[r²SCAN+U] UV2O6 (P-31m): bulk modulus = 213 GPa
[r2SCAN] Hf3Sc (No. 44): bulk modulus = 96 GPa
[r2SCAN] Pd8Zr (No. 139): bulk modulus = 182 GPa
[r²SCAN+rVV10] ClIn5Se5 (No. 11): bulk modulus = 37 GPa
[r2SCAN] B2Co3U (No. 191): bulk modulus = 241 GPa
[r2SCAN] Zr5N6 (C2/m): bulk modulus = 219 GPa
[r2SCAN] Pd5Zr3 (No. 123): bulk modulus = 159 GPa
[r2SCAN] Rh2YZr2 (No. 139): bulk modulus = 120 GPa
[r2SCAN] BaPd2Zn (R-3m): bulk modulus = 54 GPa
[r²SCAN+rVV10] Ba2Bi2Sn (No. 71): bulk modulus = 36 GPa
[r²SCAN+rVV10] Ga2Te5 (C2/m): bulk modulus = 21 GPa
[r2SCAN] AgSn4 (No. 125): bulk modulus = 51 GPa
[vdW-DF2] hcp Re (P63/mmc): bulk modulus = 307 GPa [measured: bulk modulus 365 GPa (polycrystal, 298 K)]
[r2SCAN] Au2BaNi3 (No. 191): bulk modulus = 101 GPa
[r2SCAN] Ag2O3Si (No. 14): bulk modulus = 50 GPa
[r²SCAN+rVV10] BaPdBi (P63/mmc): bulk modulus = 51 GPa
[r²SCAN+rVV10] C9H14O3 (P-1): bulk modulus = 13 GPa
[PET-OMat-S (machine-learned potential)] IrLiNbTl (No. 216): bulk modulus = 150 GPa
[r2SCAN] Ag2Al5 (No. 12): bulk modulus = 98 GPa
[r2SCAN] Pd3Sc4Sn (No. 166): bulk modulus = 108 GPa
[r²SCAN+rVV10] C15H10CsNO5 (No. 4): bulk modulus = 18 GPa
[SevenNet-l3i5 (machine-learned potential)] L12 Fe3Ga (Pm-3m): bulk modulus = 178 GPa
[r2SCAN] Chevrel-phase Mo6S8Tm: bulk modulus = 98 GPa
[SevenNet-0 (machine-learned potential)] Au6La (No. 15): bulk modulus = 106 GPa